Compound & Symmetry & Case & Method & Result \\
\hline
Lu2O2Se & P-3m1, #164 & - & r2SCAN meta-GGA & electron effective mass for density of states calculations 0.49 mₑ; valence-band DOS effective mass 2.03 mₑ; minimum energy separation to the next conduction band for states near the CBM 1.82 eV; lightest principal electron mass 0.46 mₑ; electron effective mass in the heaviest direction 0.47 mₑ; energy separation between the CBM and the opposite-spin conduction band edge 0.00 eV \\
KCeSiS4 & P21 & at 300 K & r2SCAN+rVV10 & lattice thermal conductivity (kL) 0.87 W m⁻¹ K⁻¹; κL (isotopically pure) 0.89 W m⁻¹ K⁻¹; lattice thermal conductivity at a grain size of 100 nm 0.72 W m⁻¹ K⁻¹; phonon thermal diffusivity Dph 0.60 mm²/s; constant-volume heat capacity 1.46 MJ/(m³ K); anharmonic phonon linewidth as a percentage of phonon frequency (weighted by heat capacity) 3.4 \\